Simulation summary

DFT-HSE06 predicts that WRu3In2 in P4/mmm has a lowest optical phonon at the zone centre (negative if imaginary) of 85.08 cm⁻¹.
DFT-PBEsol predicts that rhombohedral perovskite KNbO3 (+1% biaxial strain in the (10-10) plane) has a lowest optical phonon at the zone centre (negative if imaginary) of 101.0 cm⁻¹, a mean lattice thermal conductivity at 300 K of 7.712 W/(m K), a lattice thermal conductivity across the c axis at 300 K of 7.804 W/(m K), a lattice thermal conductivity along the c axis at 300 K of 7.526 W/(m K) and a mean lattice thermal conductivity at 300 K with a single isotope of each element of 7.749 W/(m K). Measurements on unstrained KNbO3 (orthorhombic, Amm2) find a thermal conductivity of 4 W/(m K).
r2SCAN+D3(BJ) predicts that Ti3SSe3Te2 in P3m1, No. 156 has a lowest optical phonon at the zone centre (negative if imaginary) of 22.57 cm⁻¹.
GFN1-xTB (tight binding) gives 2H-NbS2 (+3% uniaxial strain along [11-20], other dimensions held) (remark: doubtful: it relaxed to a cell whose proportions differ from the given one's by over 8%) a lowest optical phonon at the zone centre (negative if imaginary) of 24.20 cm⁻¹.
DFT-PBEsol gives VPtGe in P21/m, No. 11 (+4.5% biaxial strain in the (100) plane, other dimensions held) a lowest optical phonon at the zone centre (negative if imaginary) of 72.14 cm⁻¹.
DFT-PBEsol gives SrCaO2 in P4/mmm, No. 123 a lowest optical phonon at the zone centre (negative if imaginary) of 135.0 cm⁻¹, a mean lattice thermal conductivity at 300 K of 6.246 W/(m K), a lattice thermal conductivity across the c axis at 300 K of 6.338 W/(m K), a lattice thermal conductivity along the c axis at 300 K of 6.062 W/(m K) and a mean lattice thermal conductivity at 300 K with a single isotope of each element of 6.270 W/(m K).
PET-OMat-S (machine-learned potential) gives AlPtNiZn in I-4m2, No. 119 a lowest optical phonon at the zone centre (negative if imaginary) of 94.97 cm⁻¹.
DFT-r2SCAN gives Mg2V2O7 in P-1, No. 2 (-2% biaxial strain in the (010) plane) a lowest optical phonon at the zone centre (negative if imaginary) of 73.98 cm⁻¹, a mean electronic relative permittivity of 3.812 and a long-wavelength refractive index (mean over directions) of 1.953.
DFT-PBEsol predicts that sinoite (Si2N2O) has a lowest optical phonon at the zone centre (negative if imaginary) of 177.9 cm⁻¹, a mean lattice thermal conductivity at 300 K of 76.66 W/(m K) and a mean lattice thermal conductivity at 300 K with a single isotope of each element of 77.81 W/(m K).
optB88-vdW gives WMoAl2 in Pmmm, No. 47 a lowest optical phonon at the zone centre (negative if imaginary) of -107.6 cm⁻¹.
PET-OMat-S (machine-learned potential) gives ZrTiNbN3 in P312, No. 149 a lowest optical phonon at the zone centre (negative if imaginary) of 137.6 cm⁻¹.
DFT-PBEsol predicts that MnAlGe in I4mm, No. 107 has a lowest optical phonon at the zone centre (negative if imaginary) of 230.3 cm⁻¹.
DFT-PBEsol predicts that BeZn3STe3 in R3m has a lowest optical phonon at the zone centre (negative if imaginary) of 60.30 cm⁻¹.
SevenNet-0 (machine-learned potential) predicts that CoS in P63/mmc, No. 194 (on the lattice of TaS) has a lowest optical phonon at the zone centre (negative if imaginary) of -272.5 cm⁻¹.
Stillinger-Weber (force field) predicts that CdZn3Se3Te in Cm, No. 8 (+3% uniaxial strain along [001], other dimensions held) has a lowest optical phonon at the zone centre (negative if imaginary) of 68.59 cm⁻¹.
optB88-vdW gives Mg2NiAu3 in R-3m, No. 166 a lowest optical phonon at the zone centre (negative if imaginary) of -51.30 cm⁻¹.
rVV10 predicts that Zr2HfS2Se4 in P3m1, No. 156 (on the lattice of Zr2PtS2Se4) has a lowest optical phonon at the zone centre (negative if imaginary) of 27.41 cm⁻¹.
EAM (force field) predicts that L10 NiFe (+3.6% shear strain between [001] and [100]) has a lowest optical phonon at the zone centre (negative if imaginary) of 192.7 cm⁻¹.
DFT-r2SCAN predicts that AgTi4 in I4/mmm (+4.5% shear strain between [100] and [001]) has a lowest optical phonon at the zone centre (negative if imaginary) of 93.43 cm⁻¹.
PET-OMat-S (machine-learned potential) predicts that LuAgPb in P63mc, No. 186 has a lowest optical phonon at the zone centre (negative if imaginary) of 54.27 cm⁻¹.
PET-OMat-S (machine-learned potential) gives AlB3PAs3 in Pm a lowest optical phonon at the zone centre (negative if imaginary) of 76.43 cm⁻¹.
DFT-r2SCAN gives LiCd2GaSe4 in I-4, No. 82 a lowest optical phonon at the zone centre (negative if imaginary) of 51.05 cm⁻¹, a mean electronic relative permittivity of 5.888 and a long-wavelength refractive index (mean over directions) of 2.427.
DFT-r2SCAN predicts that LiTiCoSn in F-43m, No. 216 has a lowest optical phonon at the zone centre (negative if imaginary) of 206.8 cm⁻¹.
PET-OMat-S+D3(BJ) (machine-learned potential) gives Be2HgZnSe4 in P3m1, No. 156 a lowest optical phonon at the zone centre (negative if imaginary) of 23.11 cm⁻¹.